DFT results

Task: estimate the r²SCAN result for BeB2O4 in I-42d.
Answer: ε∞ (r2SCAN) 3.11

Task: estimate the r²SCAN result for lead gallium telluride (PbGa2Te4) in I422.
Answer: ε∞ (r2SCAN) 13.25

Task: estimate the r²SCAN result for bismuth tantalum oxide (Bi3TaO7) in P-1.
Answer: ε∞ (r2SCAN) 5.07

Task: estimate the r²SCAN result for Sr4Sb2Se in I-42d.
Answer: ε∞ (r2SCAN) 7.53

Q: What does r²SCAN give for radium scandium oxide (Ra2Sc2O5) in Pbam?
A: The ε∞ (r2SCAN) is 4.14.

Task: estimate the r²SCAN result for CuGa2AsS2 in I-4m2.
Answer: ε∞ (r2SCAN) 9.42

Task: estimate the r²SCAN result for Zn4TeS3 in P-43m.
Answer: ε∞ (r2SCAN) 6.08

Task: estimate the r²SCAN result for indium tin oxide (In4Sn3O12) in R3.
Answer: ε∞ (r2SCAN) 4.52

Q: What does r²SCAN give for Rb2YSbSe2S2 in R-3m?
A: The ε∞ (r2SCAN) is 6.80.

Task: estimate the r²SCAN result for Cd3(AsO4)(BO3) in Pna21.
Answer: ε∞ (r2SCAN) 3.50

Q: What does r²SCAN give for magnesium sulfide (MgS) in P42/mnm?
A: The ε∞ (r2SCAN) is 3.62.
Measurements on MgS (rock-salt, Fm-3m) find an electronic permittivity of 5.11.